First-principles data

- hafnium(IV) nitride (Pnma, no. 62): r²SCAN unit-cell volume 322.3 Å³, number of formula units Z 4
- HfInSe (P4/nmm): HSE06 cell volume V (6 atoms) 127.7 Å³
- LiCuB3N3I2 (P2, no. 3): r2SCAN+rVV10 cell volume 349.8 Å³, number of atoms in the cell 20, volume per atom 17.49 Å³
- HgAs2 (Fmmm, no. 69): rev-vdW-DF2 volume of the conventional unit cell 302.2 Å³, number of formula units Z 4
- Ba2Cu2SSe2 (P-1): HSE06 volume of the conventional unit cell 172.8 Å³, number of atoms in the cell 7
- Zn6Te5O (P31m, no. 157): r²SCAN unit-cell volume 299.7 Å³, number of formula units Z 1
- Zr3AlN (Cmcm): LDA volume of the conventional unit cell 334.0 Å³, number of atoms in the cell 20, volume per atom 16.70 Å³
- Pt2Cu3 (P-3m1): SevenNet-0 (machine-learned potential) unit cell volume (5 atoms) 77.60 Å³
- RuCoNiSi6 (P3m1, no. 156): vdW-DF-C09 volume of the unit cell 123.1 Å³, number of atoms in the cell 9, volume per atom 13.68 Å³
- RuPtPdNi (Pmmm, no. 47): PBEsol conventional cell volume 53.49 Å³, number of formula units Z 1, volume per atom 13.37 Å³
- Li2HgSiSe2Te2 (Fmm2, no. 42): PBEsol+D3(BJ) unit-cell volume 814.6 Å³, number of formula units Z 4, volume per atom 25.46 Å³
- ScAlN2 (P4/mmm, no. 123): PBEsol unit cell volume 39.68 Å³, number of formula units Z 1
- 2H-AuAlO2 (P6_3/mmc, no. 194): MACE-MPA-0 (machine-learned potential) unit-cell volume 92.28 Å³, number of atoms in the cell 8
- Cu2HgPbS2Te2 (Fmm2): SG4 conventional cell volume 822.6 Å³, number of formula units Z 4
- Ag2HgZrS2Te2 (C2, no. 5): PET-MAD-S 1.6 (machine-learned potential) volume of the conventional unit cell 462.8 Å³, number of atoms in the cell 16
- Tl2PbCr2O8 (R-3m, no. 166): r2SCAN+rVV10 unit cell volume (hexagonal axes) 603.7 Å³, number of formula units Z 3, volume per atom 15.48 Å³